Task: estimate the r2SCAN with HSE06 band edges result for the Al2O3/La3Ir interface (remark: a learned potential made the glass; doubtful).
Answer: barrier height Φ_Bp 4.98 eV